Simulation summary

O vacancy in amorphous LaAlO3 (mean over sites) was studied in HSE (remark: this method failed its lab check; a learned potential made the glass), where its U_eff (q = +1) equals -0.10 eV, its U_eff (q = 0) equals 1.32 eV and its U_eff (q = -1) equals 0.26 eV.

Sb incorporated on the Si site (SbSi) in amorphous N₀.₅₇₁₄Si₀.₄₂₈₆ (mean over sites) was studied in HSE (remark: this method failed its lab check in oxides; a learned potential made the glass), where its U_eff (q = 0) equals -0.06 eV.

Holes trapped by the film itself in amorphous La2Hf2O7 (mean over sites) was studied in HSE (remark: this method failed its lab check; a learned potential made the glass), where its U_eff (q = +1) equals -0.83 eV.

Within HSE, Zr incorporated on the Sc site (ZrSc) in amorphous Sc₀.₄O₀.₆ (mean over sites) (remark: this method failed its lab check; a learned potential made the glass) is found to have a U_eff (q = 0) of 0.29 eV.

Within HSE, Ti incorporated on the Si site (TiSi) in amorphous Hf₀.₁₆₆₇Si₀.₁₆₆₇O₀.₆₆₆₇ (mean over sites) (remark: this method failed its lab check; a learned potential made the glass) is found to have a U_eff (q = -1) of 0.64 eV.

Within HSE, Mn incorporated on the Al site (MnAl) in amorphous Al₀.₄O₀.₆ (mean over sites) (remark: this method failed its lab check; a learned potential made the glass; only 3 of 6 sites gave a value) is found to have a U_eff (q = +1) of 1.43 eV.

Within HSE, As incorporated on the Ge site (AsGe) in amorphous Ge₀.₃₃₃₃O₀.₆₆₆₇ (mean over sites) (remark: this method failed its lab check; a learned potential made the glass) is found to have a U_eff (q = 0) of -0.96 eV.

Within HSE, Ni incorporated on the Te site (NiTe) in amorphous Te₀.₃₃₃₃O₀.₆₆₆₇ (mean over sites) (remark: this method failed its lab check; a learned potential made the glass; only 3 of 6 sites gave a value) is found to have a U_eff (q = -2) of 2.39 eV.